formula  space group  method  nearest neighbours (Ru–Br) [Å]  nearest neighbours (Na–Br) [Å]  nearest neighbours (Tl–Br) [Å]
NaTlRuBr<sub>6</sub>  C2, #5  r2SCAN+rVV10  2.49  2.87  3.19